monoclinic Cu2AgGa8 (space group C2/m, no. 12) / DFT-r2SCAN / formation energy per atom 0.09 eV/atom
Cu17Sn16 (space group P-6m2) / DFT-r2SCAN / formation energy per atom 0.02 eV/atom
monoclinic Rh3SbTe5 (space group P2/m, no. 10) / r2SCAN+rVV10 / formation energy per atom -0.49 eV/atom
trigonal Sn2Ge2Sb5 (space group P3m1, no. 156) / r2SCAN+rVV10 / formation energy per atom 0.02 eV/atom
RuSi1−xGex (x = 0.109) (space group P213, no. 198), disordered solid solution / DFT-r2SCAN / formation energy per atom -0.61 eV/atom
tetragonal Fe2Ni9Ga (space group P4/mmm, no. 123) / DFT-r2SCAN / formation energy per atom -0.18 eV/atom
Fr2CdZn3F12 (space group R-3m) / DFT-r2SCAN / formation energy per atom -2.43 eV/atom
triclinic MgGa2Se2Te2 (space group P1, no. 1) / PET-OMat-S (machine-learned potential) / formation energy per atom -0.63 eV/atom
emplectite BiCuS2 / r2SCAN+rVV10 / formation energy per atom -0.37 eV/atom; vs experiment: formation enthalpy = -138.2 kJ/mol (298 K, EMF)
Sr4Al6O12Te (space group I-43m) / DFT-r2SCAN / formation energy per atom -3.23 eV/atom
rhombohedral Ta2MnAl3 (space group R-3m, no. 166) / DFT-r2SCAN / formation energy per atom -0.36 eV/atom
Ga2Cr2VO8 (space group C2/m) / r2SCAN+U / formation energy per atom -2.33 eV/atom
Dy5Mo(BO3)6 (space group P-1) / DFT-r2SCAN / formation energy per atom -3.15 eV/atom
orthorhombic Lu2CoB6 (space group Pbam, no. 55) / DFT-r2SCAN / formation energy per atom -0.69 eV/atom
trigonal FrKNaBi (space group P-3m1, no. 164) / r2SCAN+rVV10 / formation energy per atom -0.50 eV/atom
triclinic Zn3O2Se (space group P1, no. 1) / r2SCAN+rVV10 / formation energy per atom -1.33 eV/atom
orthorhombic Zr3S4 (space group Cmmm, no. 65) / DFT-r2SCAN / formation energy per atom -1.81 eV/atom
monoclinic NaTaS6 (space group Cc, no. 9) / DFT-r2SCAN / formation energy per atom -0.76 eV/atom
orthorhombic TbNiSi2 (space group Cmcm, no. 63) / DFT-r2SCAN / formation energy per atom -0.89 eV/atom
monoclinic Sr2ZnBr6 (space group P21/c, no. 14) / r2SCAN+rVV10 / formation energy per atom -1.94 eV/atom
AcHf2N3 (space group P-3m1) / DFT-r2SCAN / formation energy per atom -1.69 eV/atom
orthorhombic Mg2VN3 (space group Cmc21, no. 36) / r2SCAN+rVV10 / formation energy per atom -1.20 eV/atom
half-Heusler HfNiSn / AM05 / formation energy per atom -0.67 eV/atom
SrLaMn2Sn2 (space group P4mm) / DFT-r2SCAN / formation energy per atom -0.53 eV/atom